orthorhombic K2YF5 [Pnma] | r2SCAN | CBM effective mass: 0.56 m_e
monoclinic C10H10Br2Cl6N2Sn [P2_1/c] | r²SCAN+rVV10 | CBM effective mass: 2.20 m_e
trigonal ordered SnZrS3.5Se0.5 [P3m1] | LDA | CBM effective mass: 0.58 m_e
tetragonal ordered KGa0.5Al0.5Se2 [I-4] | r²SCAN+rVV10 | CBM effective mass: 0.31 m_e
AgBiO2 [P21/m] | r²SCAN+rVV10 | CBM effective mass: 0.51 m_e
rhombohedral Tl2ScInO6 [R3] | r2SCAN | CBM effective mass: 0.27 m_e
C17H9ClN2O2 [P-1] | r²SCAN+rVV10 | CBM effective mass: 8.90 m_e
orthorhombic CsBCl3 [Pnnm] | r²SCAN+rVV10 | CBM effective mass: 0.79 m_e
CuMg(SeO4)2 [P21/c] | r2SCAN | CBM effective mass: 8.70 m_e
trigonal RbTlRhCl6 [P312] | r²SCAN+rVV10 | CBM effective mass: 42.00 m_e
rhombohedral Ag2SnTeO6 [R3] | r2SCAN | CBM effective mass: 0.25 m_e
tetragonal RbNa2NbO4 [I-42m] | r2SCAN | CBM effective mass: 0.66 m_e